Simulation summary

Crystal, Symmetry, Theory, Result
orthorhombic V2Ti2CN, Imm2, LDA, volume of the conventional unit cell 138.4 Å³; number of atoms in the cell 12
monoclinic Al2Ga4N4SbP, Cm, PET-OMat-S (machine-learned potential), volume of the conventional unit cell (Z = 2) 359.8 Å³
tetragonal PtCaTe, I41md, r2SCAN+SOC, volume of the conventional unit cell (Z = 4) 298.8 Å³
Ta3Nb3W, Cm, PET-OMAD-S (machine-learned potential), volume of the conventional unit cell (Z = 2) 242.4 Å³; volume per atom 17.31 Å³
PdNiGeSi, Pmc21, HSE06, volume of the conventional unit cell 111.3 Å³; number of atoms in the cell 8; volume per atom 13.92 Å³
trigonal tellurium, -, LDA, volume of the conventional unit cell (3 atoms) 96.33 Å³
trigonal Ta7C3, P-3m1, r2SCAN, volume of the conventional unit cell 143.5 Å³; number of atoms in the cell 10
Ba2HfZrO6, P4/mmm, SevenNet-l3i5 (machine-learned potential), volume of the conventional unit cell 151.3 Å³; number of formula units Z 1
tetragonal Ga8CoY2, P4/mmm, r2SCAN+rVV10, volume of the conventional unit cell (Z = 1) 192.7 Å³
rhombohedral zinc metasilicate, R3c, mBEEF, "volume of the conventional unit cell (hexagonal axes, 30 atoms) 252.4 Å³"
tetragonal In3CuMn2, P4/mmm, SOGGA, volume of the conventional unit cell (6 atoms) 97.85 Å³; volume per atom 16.31 Å³
cubic TaZnSbO6, F-43m, SevenNet-0+D3(BJ) (machine-learned potential), volume of the conventional unit cell 481.7 Å³; number of formula units Z 4; volume per atom 13.38 Å³